Computed values

Calculations on TlAg4In3S8 in P-4m2 with r2SCAN+rVV10 yield a volume of 24 Å³ per atom.